Compound & Symmetry & Method & Remark & Net magnetic moment per formula unit [μB] \\
\hline
NaRhF6 & Fm-3m & r2SCAN & another spin order may be lower & 2.0 \\